- strontium iridium antimonide SrIrSb (#12): r2SCAN+rVV10 zz component of the Sr electric-field-gradient tensor in its principal axis system -5.98 ×10²¹ V/m², EFG asymmetry parameter η at the Sr site 0.18, Sr NQCC (absolute value) 44.1 MHz, highest zero-field quadrupole resonance frequency of the Sr nuclei 7.33 MHz, zz component of the Sb electric-field-gradient tensor in its principal axis system 23.4 ×10²¹ V/m², EFG asymmetry parameter η at the Sb site 0.28
- titanium palladium antimonide Ti2Pd8Sb (#12): r²SCAN heat of formation -0.53 eV/atom
- SrTeSe2 (#99): BEEF-vdW (remark: without LO-TO splitting) highest-frequency Γ mode without LO–TO splitting 135 1/cm
- Al2NP (Pmma): r2SCAN+D3(BJ) calculated minimum direct energy gap 0.747 eV
- titanium niobium oxide TiNb3O6 (#148), nitrogen dopant on an oxygen site (N_O), Wyckoff position 18f (0.03, 0.21, 0.67): r2SCAN with HSE06 band edges number of unpaired electrons in the 0 charge state 1, number of unpaired electrons in the -1 charge state 0.00
- La0.5Ce0.5Fe2P2 (#139), disordered solid solution: r²SCAN ρ 6.24 g/cm³
- Cu5Zn2Ga intermetallic (#139): r²SCAN average volume per atom 12.3 Å³/atom
- C18H18O6Zn (C2): r2SCAN+rVV10 energy above the hull (EAH) 153 meV/atom, E_coh 5.00 eV/atom, ρ 1.67 g/cm³
- lithium dysprosium tungsten oxide LiDyW2O8 (#13): r²SCAN bulk modulus K 92 GPa
- CuBS2 (#33): r2SCAN+rVV10 average volume per atom 14.0 Å³/atom
- CaMg2In (Pmmn): r²SCAN average Bader charge of Ca 1.33 e, average Bader charge of Mg 0.90 e, average Bader charge of In -3.13 e
- lanthanum rhodium phosphide LaRh2P2 (#129), (100) facet, d_slab = 8.3 Å: vdW-DF3-opt2 E_vac − E_F 4.15 eV